r2SCAN run on NdNi2Si2 in I4/mmm, no. 139 finished: shear modulus = 75.3 GPa, Young's modulus = 191 GPa, Poisson ratio = 0.27, density = 6.76 g/cm³, hydrostatic bulk modulus = 136 GPa, universal anisotropy index = 0.23
r2SCAN+rVV10 run on LiGeO2F in C2/m, no. 12 finished: shear modulus = 42 GPa, Young's modulus = 112 GPa